DFT results

crystal & space group & theory & remark & result \\
\hline
monoclinic Na$_8$Cu$_3$V$_2$O$_{10}$ & Cm & PBE+U & - & cell volume 671.1 Å³; number of atoms in the cell 46 \\
tetragonal MnFeCo & I4mm & DFT (PBE) & doubtful & unit cell volume (Z = 2) 64.81 Å³ \\
monoclinic SnGe$_2$Se$_6$ & C2/c & AM05 & - & unit cell volume (36 atoms) 1054 Å³ \\
trigonal La$_7$Ti$_4$OsO$_{21}$ & P-3c1 & r²SCAN+U & - & cell volume (66 atoms) 828.3 Å³ \\
trigonal tin carbide & P-3m1 & r²SCAN+rVV10 & - & unit-cell volume 1853 Å³; number of formula units Z 40; volume per atom 23.16 Å³ \\
hexagonal ScTaN$_2$ & P6$_3$/mmc & r2SCAN meta-GGA & - & cell volume 85.76 Å³; number of atoms in the cell 8; volume per atom 10.72 Å³ \\
monoclinic YNbF$_6$ & Pm & r2SCAN meta-GGA & - & volume of the conventional unit cell (80 atoms) 1167 Å³ \\
C2GeSi5 & P3m1 & DFT (PBEsol) & - & unit cell volume 115.8 Å³; number of formula units Z 1 \\
rhombohedral MgB$_2$SiO$_6$ & R-3 & r2SCAN meta-GGA & - & unit cell volume (hexagonal axes, Z = 3) 245.1 Å³ \\
tetragonal CoNiO$_2$ & P4/mmm & DFT (PBEsol) & not the ground state & unit cell volume 35.29 Å³; number of atoms in the cell 4 \\
orthorhombic ordered Ba$_{1.5}$Sr$_{0.5}$Zn$_{0.5}$Cd$_{0.5}$ & Amm2 & PET-MAD-S 1.6 (machine-learned potential) & - & unit-cell volume 521.7 Å³; number of atoms in the cell 12; volume per atom 43.48 Å³ \\
orthorhombic AgScPaS$_4$ & Imma & r2SCAN meta-GGA & - & unit cell volume 674.2 Å³; number of atoms in the cell 28; volume per atom 24.08 Å³ \\
monoclinic V$_2$O$_4$F & C2/c & r2SCAN meta-GGA & - & conventional cell volume 292.9 Å³; number of formula units Z 4 \\
tetragonal Nb$_5$Pt$_2$ & I4/mmm & HSE06 hybrid DFT & - & unit cell volume (14 atoms) 240.3 Å³; volume per atom 17.17 Å³ \\
tetragonal strontium dicarbide & I4/mmm & r2SCAN meta-GGA & - & cell volume 114.5 Å³; number of atoms in the cell 6 \\
rhombohedral lithium indium oxide & R-3m & DFT (PBEsol) & - & volume of the conventional unit cell (hexagonal axes) 129.7 Å³; number of formula units Z 3 \\
monoclinic Li$_2$FeCrO$_4$ & C2/m & r²SCAN+U & - & volume of the unit cell (16 atoms) 142.9 Å³ \\
Sr2PtAgN & P4/mmm & PET-OMAD-S (machine-learned potential) & - & conventional cell volume 109.7 Å³; number of atoms in the cell 5 \\
triclinic Mg$_2$Pd$_{13}$ & P-1 & r2SCAN meta-GGA & - & unit cell volume (Z = 1) 225.9 Å³ \\
tetragonal Ba$_2$Mg & I4/mmm & r2SCAN meta-GGA & - & cell volume V (Z = 2) 304.0 Å³ \\
β-yttrium trifluoride & - & optB86b-vdW & - & volume of the unit cell 192.8 Å³; number of formula units Z 4; volume per atom 12.05 Å³ \\
marcasite-type NiSe2 & Pnnm & r²SCAN+rVV10 & - & unit cell volume (6 atoms) 110.1 Å³; volume per atom 18.35 Å³ \\
tetragonal Li$_2$MgCdP$_2$ & P-4m2 & r2SCAN meta-GGA & - & unit-cell volume 110.1 Å³; number of formula units Z 1; volume per atom 18.35 Å³ \\
GeS & R3m & MACE-MPA-0 (machine-learned potential) & - & unit cell volume (hexagonal axes, Z = 3) 126.0 Å³ \\
tetragonal NbVW & P4/nmm & DFT (PBEsol) & - & volume of the conventional unit cell (Z = 2) 92.02 Å³ \\
cubic LiTaPtCd & F-43m & HSE12s & - & conventional cell volume (16 atoms) 250.6 Å³; volume per atom 15.66 Å³ \\
orthorhombic Y$_2$PtSi$_6$ & Cmce & r2SCAN meta-GGA & - & unit-cell volume 1314 Å³; number of atoms in the cell 72; volume per atom 18.25 Å³ \\
trigonal Sc$_3$NiZn$_2$ & P-3m1 & PET-MAD-S 1.6 (machine-learned potential) & - & unit cell volume 104.6 Å³; number of atoms in the cell 6 \\
CrTiCN & Cm & PET-OMat-S (machine-learned potential) & - & unit-cell volume (8 atoms) 75.35 Å³ \\
orthorhombic silver copper sulfide & Cmcm & N12 & - & unit cell volume (Z = 4) 215.4 Å³ \\
tetragonal MgZr$_3$Ti$_2$ & P4/mmm & PET-OMat-S (machine-learned potential) & - & conventional cell volume (Z = 1) 127.3 Å³ \\
monoclinic Y$_4$CPS$_2$ & P2/m & r2SCAN meta-GGA & - & unit-cell volume 164.9 Å³; number of atoms in the cell 8 \\